First-principles data

| crystal | symmetry | case | method | remark | result |
|---|---|---|---|---|---|
| Hf2Ti2Ru | R-3m, rhombohedral | cell parameters taken from Ti2Nb2Ru | DFT (LDA) | - | mean density of states in a window of roughly ±0.2 eV centred on E_F 0.947 states/eV per atom |
| InBiS2 | P2_1/m, monoclinic | - | DFT (LDA) | - | mean density of states in a window of roughly ±0.2 eV centred on E_F 0.158 states/eV per atom |
| Ru3Ni | Pmm2, orthorhombic | - | r2SCAN+rVV10 | - | mean density of states in a window of roughly ±0.2 eV centred on E_F 0.959 states/eV per atom; Fermi velocity averaged over the Fermi surface 3.720 10⁵ m/s; direction-averaged Drude plasma frequency 6.042 eV; ⟨ρλ⟩ (orientational average) 6.340 10⁻¹⁶ Ω m² |
| HfZrSnTe6 | P3m1, trigonal | - | DFT-HSE06 | - | mean density of states in a window of roughly ±0.2 eV centred on E_F 0.118 states/eV per atom |
| Pt7Pd | Fm-3m, cubic | (001) biaxial strain, ε = +0.75% | DFT-HSE06 | - | mean density of states in a window of roughly ±0.2 eV centred on E_F 0.981 states/eV per atom |
| Zr6AlCrO2 | Amm2 | at 2 GPa | r2SCAN+SOC | - | mean density of states in a window of roughly ±0.2 eV centred on E_F 0.684 states/eV per atom |
| CeFeGe3 | I4mm, tetragonal | -1% uniaxial deformation along [001] | DFT-HSE06 | - | mean density of states in a window of roughly ±0.2 eV centred on E_F 0.342 states/eV per atom; energy relative to the unstrained structure 0.849 meV atom⁻¹; uniaxial stress (tension positive) -1.623 GPa |
| Cu3Au-type Pt3In(311) slab | - | 3.6 Å thick film | DFT-r2SCAN | - | mean density of states in a window of roughly ±0.2 eV centred on E_F 0.663 states/eV per atom |
| Sc3CoAg2 | P4/mmm, tetragonal | - | vdW-DF-C09 | - | mean density of states in a window of roughly ±0.2 eV centred on E_F 0.844 states/eV per atom; spin polarization near E_F -0.24 %; max. atomic spin moment m_s 0.529 Bohr magnetons |
| Ge3Si2C | P3m1, trigonal | (10-10) biaxial strain, ε = +1% | DFT-PBEsol | - | mean density of states in a window of roughly ±0.2 eV centred on E_F 0.098 states/eV per atom; energy relative to the unstrained structure 2.197 meV atom⁻¹; half-trace of the in-plane stress tensor (compression negative) 1.923 GPa |
| MoRh6Sn | P4/mmm, tetragonal | - | N12 | - | mean density of states in a window of roughly ±0.2 eV centred on E_F 0.707 states/eV per atom |
| Al6ZrSn | Amm2, orthorhombic | - | optB88-vdW | doubtful | mean density of states in a window of roughly ±0.2 eV centred on E_F 0.405 states/eV per atom |
| Hf2RuSi2(100) slab | P4/mbm, tetragonal | 18.8 Å thick film | TM | - | mean density of states in a window of roughly ±0.2 eV centred on E_F 0.490 states/eV per atom |
| ordered ScTe0.5Se0.5 | P4/mmm, tetragonal | - | DFT-r2SCAN | - | mean density of states in a window of roughly ±0.2 eV centred on E_F 0.701 states/eV per atom; Fermi velocity averaged over the Fermi surface 5.535 10⁵ m/s; polycrystalline shear modulus in the Voigt-Reuss-Hill approximation 36.18 GPa; polycrystalline Young's modulus (Hill) 93.58 GPa; elastic stiffness coefficient c11 122.9 GPa; elastic stiffness coefficient c12 80.42 GPa |
| SiMnSe4 | C2/m, monoclinic | (100) biaxial strain, ε = +1% | rVV10 | - | mean density of states in a window of roughly ±0.2 eV centred on E_F 0.233 states/eV per atom; spin polarization near E_F -17.26 %; max. atomic spin moment m_s 2.860 Bohr magnetons; energy relative to the unstrained structure 1.508 meV atom⁻¹; half-trace of the in-plane stress tensor (compression negative) 1.159 GPa |
| V3Cr2 | R-3m, rhombohedral | - | DFT-PBEsol | - | mean density of states in a window of roughly ±0.2 eV centred on E_F 0.952 states/eV per atom |
| Sn3Sb4 | P-43m, cubic | under 2 GPa pressure | DFT-PBEsol | - | mean density of states in a window of roughly ±0.2 eV centred on E_F 0.192 states/eV per atom |
| HfCu4Au | F-43m, cubic | cell parameters taken from HfNi4Au | OFR2 | - | mean density of states in a window of roughly ±0.2 eV centred on E_F 0.516 states/eV per atom |
| Al5N2P2As | R3m, rhombohedral | - | HLE17 | - | mean density of states in a window of roughly ±0.2 eV centred on E_F 0.026 states/eV per atom |
| SrIn4 | I4/mmm, tetragonal | - | DFT-PBEsol | - | mean density of states in a window of roughly ±0.2 eV centred on E_F 0.274 states/eV per atom; direction-averaged Drude plasma frequency 4.240 eV; intraband plasma frequency ω_p (E ∥ ab) 4.824 eV; Drude ħω_p (c-axis component) 2.717 eV; ⟨ρλ⟩ (orientational average) 26.98 10⁻¹⁶ Ω m²; (ρλ)_ab 21.62 10⁻¹⁶ Ω m² |
| Sr2Au4ZnGaIn2 | C222, orthorhombic | - | HISS | - | mean density of states in a window of roughly ±0.2 eV centred on E_F 0.399 states/eV per atom |
| FeCo5Al4 | P4/mmm, tetragonal | - | mBEEF | - | mean density of states in a window of roughly ±0.2 eV centred on E_F 0.235 states/eV per atom; spin polarization near E_F 49.45 %; max. atomic spin moment m_s 2.987 Bohr magnetons |
| La4CuIn3 | Pmm2, orthorhombic | +1% uniaxial deformation along [010] | LDA+SOC | - | mean density of states in a window of roughly ±0.2 eV centred on E_F 1.045 states/eV per atom |
| CuNiSb | F-43m, cubic | - | DFT (LDA) | - | mean density of states in a window of roughly ±0.2 eV centred on E_F 0.463 states/eV per atom; Fermi velocity averaged over the Fermi surface 8.524 10⁵ m/s |